Computed values

DFT-r2SCAN gives TiFe6Al5 (space group C2/m, monoclinic) a net magnetization of 0.00 μB per atom.